Simulation summary

1. C₁₂H₉NO₃ in P-1: r2SCAN+rVV10 electron mass (along a) 7.3 m_e
2. C₃₀H₁₆N₄ in P-1: r2SCAN+rVV10 electron mass (at 4° from the normal to the bc plane) 1.1 m_e, electron mass (at 5° from [01−1]) 2.6 m_e
3. TlMnCrCl6 in P312: r2SCAN+U+rVV10 electron mass (in the ab plane) 2.9 m_e, electron mass (along c) 2.0 m_e
4. NaTiVS₄ in Cm: r2SCAN electron mass (at 2° from c) 0.51 m_e, electron mass (along b) 1.2 m_e, electron mass (at 2° from the normal to the bc plane) 5.7 m_e
5. elemental silicon in P2₁/m: r2SCAN electron mass (along b) 0.13 m_e, electron mass (at 4° from [10−1]) 1.1 m_e, electron mass (at 27° from the normal to the bc plane) 8.3 m_e [lab value: Si (phase not stated): electron mass = 0.19 m_e (smallest effective mass)]
6. Tl₂VBr₄Cl₂ in C2/m: r2SCAN+U+rVV10 electron mass (at 10° from a) 4.0 m_e, electron mass (at 10° from the normal to the ab plane) 7.7 m_e, electron mass (along b) 10 m_e
7. BaCa2V2O8 in R-3: r2SCAN electron mass (in the ab plane) 7.9 m_e, electron mass (along c) 7.8 m_e
8. PbAc2S4 in I-42d: r2SCAN+rVV10 electron mass (in the ab plane) 0.69 m_e, electron mass (along c) 0.27 m_e
9. Tl₃SmSb₂Se₆ in C2/m: r2SCAN+rVV10 electron mass (at 7° from [10−1]) 0.12 m_e, electron mass (along b) 0.31 m_e, electron mass (at 13° from [101]) 0.34 m_e
10. Rb₂Zn₃RuF₁₂ in R-3m: r2SCAN electron mass (along c) 18 m_e
11. GdTa₃O₉ in P2₁/m: r2SCAN electron mass (along b) 0.67 m_e, electron mass (at 22° from c) 1.1 m_e, electron mass (at 22° from the normal to the bc plane) 2.9 m_e
12. AcNbO₄ in I4₁/a: r2SCAN electron mass (in the ab plane) 2.5 m_e, electron mass (along c) 14 m_e
13. sodium calcium sulfate in C2/c: r2SCAN electron mass (along b) 0.52 m_e, electron mass (at 5° from the normal to the bc plane) 0.53 m_e, electron mass (at 5° from c) 0.59 m_e
14. CsLiAs in C2/m: r2SCAN+rVV10 electron mass (at 10° from [101]) 0.29 m_e, electron mass (at 4° from [10−1]) 0.41 m_e, electron mass (along b) 0.52 m_e
15. Li₃LaY₂Se₆ in C2/m: r2SCAN electron mass (along b) 0.48 m_e, electron mass (at 7° from the normal to the bc plane) 0.50 m_e, electron mass (at 7° from c) 0.56 m_e
16. C₄H₆CdO₂S₄ in C2/c: r2SCAN+rVV10 electron mass (along b) 2.3 m_e, electron mass (along c) 2.7 m_e, electron mass (normal to the bc plane) 16 m_e
17. KGdPdO₃ in C2/m: r2SCAN electron mass (along b) 0.18 m_e, electron mass (at 6° from a) 35 m_e
18. BaBe₂VF₈ in R-3: r2SCAN+U electron mass (in the ab plane) 0.58 m_e, electron mass (along c) 0.54 m_e
19. C₉H₈O₂S in P2₁: r2SCAN+rVV10 electron mass (at 6° from a) 1.7 m_e, electron mass (at 6° from the normal to the ab plane) 7.4 m_e, electron mass (along b) 11 m_e
20. Ba₂Ce(CO₃)₃F in P2₁/m: r2SCAN+U electron mass (along b) 25 m_e
21. AgCdAlTe₃ in Cm: r2SCAN+rVV10 electron mass (along b) 0.11 m_e, electron mass (at 6° from c) 0.16 m_e, electron mass (at 6° from the normal to the bc plane) 0.18 m_e
22. CsNaPaS3 in P21/m: r2SCAN+rVV10 electron mass (along b) 5.8 m_e, electron mass (along a) 9.0 m_e
23. SrWF₅ in C2/c: r2SCAN+U electron mass (along c) 0.50 m_e, electron mass (along b) 0.64 m_e, electron mass (normal to the bc plane) 0.79 m_e
24. Ac₃FeO₆ in Cmc2₁: r2SCAN+U electron mass (along a) 2.1 m_e, electron mass (along b) 2.9 m_e, electron mass (along c) 4.0 m_e